Simulation summary

InAl4Sb2P3 [Cm]; SevenNet-l3i5 (machine-learned potential); cell volume V: 507.9 Å³; number of formula units Z: 2
AgTcF5 [C2/c]; DFT-r2SCAN; cell volume V: 436.8 Å³; number of formula units Z: 4; volume per atom: 15.60 Å³